Computed values

Q: What does DFT (r2SCAN) give for KCuCdF<sub>6</sub> (potassium copper cadmium fluoride) in Imma?
A: The total spin moment is 0.00 μB/formula unit.

Task: estimate the r2SCAN+rVV10 result for KFeP (potassium iron phosphide) in P4/nmm.
Answer: total spin moment 0.00 μB/formula unit

Task: estimate the r2SCAN+rVV10 result for K<sub>2</sub>AgP (potassium silver phosphide) in Cmcm.
Answer: total spin moment 0.00 μB/formula unit

Task: estimate the DFT-PBE result for Cr<sub>2</sub>HfGe<sub>2</sub> (chromium hafnium germanide) in P2/c.
Answer: total spin moment 0.00 μB/formula unit

Q: What does r2SCAN+rVV10 give for KMnNi<sub>3</sub>As<sub>3</sub> (potassium manganese nickel arsenide) in Cmcm?
A: The total spin moment is 0.00 μB/formula unit.

Q: What does DFT (LDA) give for CoNiSi<sub>4</sub> (cobalt nickel silicide) in P4/mmm?
A: The total spin moment is 0.00 μB/formula unit.

Task: estimate the DFT (r2SCAN) result for ThNiRhH (thorium nickel rhodium hydride) in P-6m2 (remark: the magnetic order is undecided).
Answer: total spin moment 0.00 μB/formula unit

Task: estimate the r2SCAN+U result for TlSrCeCl<sub>6</sub> (thallium strontium cerium chloride) in P-31c.
Answer: total spin moment 1.00 μB/formula unit

Q: What does DFT (r2SCAN) give for MgCdZnAs2 in P3m1?
A: The total spin moment is 0.00 μB/formula unit.

Q: What does DFT (r2SCAN) give for Be4ZrN4 in I422?
A: The total spin moment is 0.00 μB/formula unit.

Task: estimate the hybrid DFT (HSE06) result for InGaV<sub>2</sub>O<sub>6</sub> (indium gallium vanadium oxide) in C2/m.
Answer: total spin moment 0.00 μB/formula unit

Q: What does HSE03 give for Nb2Fe3Co in R-3m?
A: The total spin moment is 10.76 μB/formula unit.

Task: estimate the DFT (r2SCAN) result for intermetallic Li<sub>8</sub>Sn in I4/mmm.
Answer: total spin moment 0.00 μB/formula unit

Task: estimate the rev-vdW-DF2 result for intermetallic Ho<sub>2</sub>Hg in I4/mmm (remark: 4f moments left out).
Answer: total spin moment 0.89 μB/formula unit

Task: estimate the DFT (r2SCAN) result for 3R-AgFeO<sub>2</sub>.
Answer: total spin moment 0.00 μB/formula unit

Task: estimate the DFT (r2SCAN) result for FeAl<sub>2</sub>O<sub>4</sub> (iron aluminum oxide) in Fd-3m (remark: in its own antiferromagnetic order).
Answer: total spin moment 0.00 μB/formula unit

Q: What does r2SCAN+rVV10 give for Sr5Sn2P6 in Pbam?
A: The total spin moment is 0.00 μB/formula unit.

Q: What does DFT (r2SCAN) give for NaYI4 in #13?
A: The total spin moment is 0.00 μB/formula unit.

Q: What does DFT (r2SCAN) give for KZr<sub>2</sub>Ga<sub>2</sub>Te<sub>2</sub> (potassium zirconium gallium telluride) in I4/mmm?
A: The total spin moment is 0.00 μB/formula unit.

Q: What does DFT (r2SCAN) give for Ba<sub>3</sub>Cl<sub>4</sub>F<sub>4</sub>Pb in P4mm?
A: The total spin moment is 0.00 μB/formula unit.

Task: estimate the r2SCAN+U result for CdNiCo<sub>3</sub>O<sub>8</sub> (cadmium nickel cobalt oxide) in R-3m (remark: the magnetic order is undecided).
Answer: total spin moment 1.00 μB/formula unit

Q: What does r2SCAN+rVV10 give for Ca<sub>2</sub>Cu<sub>2</sub>Cl (calcium copper chloride) in P6<sub>3</sub>/mmc?
A: The total spin moment is 0.00 μB/formula unit.

Task: estimate the r2SCAN+rVV10 result for intermetallic NbBi<sub>4</sub> in P4/mcc.
Answer: total spin moment 0.00 μB/formula unit

Task: estimate the DFT-PBEsol result for BaIrAs<sub>2</sub> (barium iridium arsenide) in Cmcm.
Answer: total spin moment 0.00 μB/formula unit

Task: estimate the DFT (r2SCAN) result for intermetallic Ta<sub>8</sub>Ru in I4/mmm.
Answer: total spin moment 0.00 μB/formula unit

Q: What does DFT (r2SCAN) give for bct BFe<sub>3</sub>?
A: The total spin moment is 7.29 μB/formula unit.

Q: What does r2SCAN+rVV10 give for Sc<sub>3</sub>Si<sub>5</sub> (scandium silicide) in P-62m?
A: The total spin moment is 0.00 μB/formula unit.

Task: estimate the DFT-PBE result for BaMnVF<sub>6</sub> (barium manganese vanadium fluoride) in R3.
Answer: total spin moment 2.00 μB/formula unit

Task: estimate the DFT (r2SCAN) result for Lu<sub>2</sub>VO<sub>5</sub> (lutetium vanadium oxide) in C2/m.
Answer: total spin moment 0.00 μB/formula unit

Q: What does DFT (r2SCAN) give for intermetallic Pt<sub>3</sub>Ni<sub>4</sub>Cu in I4/mmm (remark: another spin order may be lower)?
A: The total spin moment is 4.16 μB/formula unit.

Q: What does DFT (r2SCAN) give for Cs<sub>2</sub>PtF<sub>6</sub> (cesium platinum fluoride) in P-3m1?
A: The total spin moment is 0.00 μB/formula unit.

Q: What does r2SCAN+rVV10 give for C2H10CeCl3O3 in P-1, triclinic?
A: The total spin moment is 1.00 μB/formula unit.